compound & symmetry & theory & compression modulus [GPa] \\
\hline
MgV$_2$S$_4$ & Pnnm & r2SCAN & 68 \\